Computed values

Q: What does r2SCAN give for NaMnH3 (No. 221) (remark: not the ground state)?
A: The net moment is 0.00 μB/formula unit.

Q: What does HSEsol give for Cs2AuTaS4 (No. 70)?
A: The net moment is 0.00 μB/formula unit.

Task: estimate the revTPSS result for Cu2O(SO4) (C2/m) (remark: in its own antiferromagnetic order).
Answer: net moment 0.00 μB/formula unit

Task: estimate the r²SCAN+rVV10 result for NiTi2Te5 (No. 166) (remark: the magnetic order is undecided).
Answer: net moment 0.11 μB/formula unit

Q: What does r2SCAN give for RaSr7Al12O24Se2 (No. 160)?
A: The net moment is 0.00 μB/formula unit.

Q: What does r²SCAN+U give for CrF2 (No. 131)?
A: The net moment is 0.00 μB/formula unit.

Q: What does r²SCAN+rVV10 give for Rb6AlSb3 (No. 11)?
A: The net moment is 0.00 μB/formula unit.

Q: What does r2SCAN give for Cs2Cu4ClF11 (No. 4)?
A: The net moment is 0.00 μB/formula unit.